| compound | space group | method | result |
|---|---|---|---|
| C10H16CoO10 | P-1 | r2SCAN+U+rVV10 | mean Bader atomic volume of cobalt 9.2 Å^3; mean Bader atomic volume of hydrogen 4.0 Å^3; mean Bader atomic volume of carbon 8.4 Å^3; mean Bader atomic volume of oxygen 15.2 Å^3 |
| Cl5NSc4 | C2/m, no. 12 | r2SCAN meta-GGA | mean Bader atomic volume of scandium 11.0 Å^3; mean Bader atomic volume of nitrogen 15.8 Å^3; mean Bader atomic volume of chlorine 26.5 Å^3 |
| AlCuZr2 | P4/mmm, no. 123 | r2SCAN meta-GGA | mean Bader atomic volume of zirconium 16.7 Å^3; mean Bader atomic volume of copper 18.3 Å^3; mean Bader atomic volume of aluminum 20.6 Å^3 |
| La(SH)3 | P63/m | r2SCAN meta-GGA | mean Bader atomic volume of lanthanum 20.6 Å^3; mean Bader atomic volume of hydrogen 8.0 Å^3; mean Bader atomic volume of sulfur 26.3 Å^3 |
| AgTiZn6 | Amm2, no. 38 | r2SCAN meta-GGA | mean Bader atomic volume of titanium 11.6 Å^3; mean Bader atomic volume of silver 18.0 Å^3; mean Bader atomic volume of zinc 14.9 Å^3 |
| monoclinic IrO3Sr | - | r2SCAN meta-GGA | mean Bader atomic volume of strontium 15.7 Å^3; mean Bader atomic volume of iridium 12.3 Å^3; mean Bader atomic volume of oxygen 11.8 Å^3 |
| tetragonal sodium cobalt pyrophosphate | - | r2SCAN+U | mean Bader atomic volume of sodium 9.3 Å^3; mean Bader atomic volume of cobalt 11.0 Å^3; mean Bader atomic volume of phosphorus 2.9 Å^3; mean Bader atomic volume of oxygen 16.8 Å^3 |
| AsGeP | P1, no. 1 | r2SCAN+rVV10 | mean Bader atomic volume of germanium 20.9 Å^3; mean Bader atomic volume of arsenic 24.6 Å^3; mean Bader atomic volume of phosphorus 21.7 Å^3 |
| Al10Ru2Yb | Cmcm, no. 63 | r2SCAN meta-GGA | mean Bader atomic volume of ytterbium 15.9 Å^3; mean Bader atomic volume of ruthenium 37.7 Å^3; mean Bader atomic volume of aluminum 11.7 Å^3 |
| MgNi2Sn2 | Pmmn, no. 59 | r2SCAN meta-GGA | mean Bader atomic volume of magnesium 5.8 Å^3; mean Bader atomic volume of nickel 16.9 Å^3; mean Bader atomic volume of tin 23.2 Å^3 |
| CrMo3Rh6 | P21/m, no. 11 | r2SCAN meta-GGA | mean Bader atomic volume of molybdenum 13.1 Å^3; mean Bader atomic volume of chromium 10.3 Å^3; mean Bader atomic volume of rhodium 15.2 Å^3 |
| C8H4Cu3N7 | C2/c, no. 15 | r2SCAN+rVV10 | mean Bader atomic volume of copper 12.7 Å^3; mean Bader atomic volume of carbon 9.8 Å^3; mean Bader atomic volume of nitrogen 13.6 Å^3; mean Bader atomic volume of hydrogen 5.3 Å^3 |